formula	space group	case	method	calculated band gap [eV]
AgC2N3	Cmcm, orthorhombic	-	r2SCAN+rVV10	3.42
Ti6Al2O	Fm-3m, cubic	same cell size and shape as Ti6In2O	DFT (PBEsol)	0.00